Within r2SCAN+U, Pu2BaCl8 in Cm is found to have a hull distance of 16 meV/atom and a crystal density of 5.20 g/cm3.
Within r2SCAN+rVV10, C3H10NBr in P2_1/m is found to have a hull distance of 94 meV/atom, a cohesion energy of 3.79 eV/atom and a crystal density of 1.74 g/cm3.
C10H8N6O7 in P-1 was studied in r2SCAN+rVV10, where its hull distance equals 488 meV/atom, its cohesion energy equals 4.83 eV/atom and its crystal density equals 1.79 g/cm3.
Within r2SCAN+rVV10, α-Hg3S2Cl2 in I213 is found to have a hull distance of 0.0 meV/atom, a cohesion energy of 2.13 eV/atom, a crystal density of 6.85 g/cm3 and a formation energy E_f calculated with spin–orbit coupling (SOC) of -0.562 eV/atom. As measured, it has a density of 6.89 g/cm³ (corderoite (α), cubic).